Computed values

1. NiSnF$_6$ (nickel tin fluoride) (R$\bar{3}$, #148), -3% uniaxial strain along [0001], other dimensions held: MACE-MPA-0 (machine-learned potential) energy relative to the unstrained structure 3.359 meV atom⁻¹, σ$_{uniaxial}$ (tensile > 0) -2.453 GPa
2. intermetallic CaCo$_4$Sn$_6$ (I$\bar{4}$2m, #121): r2SCAN meta-GGA ratio of absorption cross-section to particle volume for a small sphere suspended in water at wavelengths of 400 to 700 nm 9.2 μm²/μm³, ratio of absorption cross-section to particle volume for a small sphere suspended in water at wavelengths of 700 to 1350 nm 3.0 μm²/μm³
3. Zr$_2$La$_2$O$_5$S$_2$ (I4/mmm, #139): r2SCAN meta-GGA vibrational Helmholtz energy A$_{vib}$ at 50 K 53 meV atom⁻¹, vibrational Helmholtz energy A$_{vib}$ at 100 K 51 meV atom⁻¹, vibrational Helmholtz energy A$_{vib}$ at 200 K 39 meV atom⁻¹, vibrational Helmholtz energy A$_{vib}$ at 298 K 19 meV atom⁻¹, vibrational Helmholtz energy A$_{vib}$ at 600 K -83 meV atom⁻¹, vibrational Helmholtz energy A$_{vib}$ at 1000 K -274 meV atom⁻¹
4. ZnHfN2 (R-3m): r2SCAN + SOC r2SCAN band gap with spin-orbit coupling 1.52 eV